Computed values

Bi₂Sb₂SSeTe₄ (Cm) was studied in r²SCAN+D3(BJ), where its mean distance from Sb to its 6 nearest neighbours equals 3.025 Å and its mean distance from Bi to its 6 nearest neighbours equals 3.077 Å.